ZrTiS4 (space group Imma) / CAM-B3LYP (remark: doubtful: it includes the strain energy of another functional's geometry) / enthalpy of mixing ΔH_mix from the Fd-3m end members TiS2 and ZrS2 14.24 meV per atom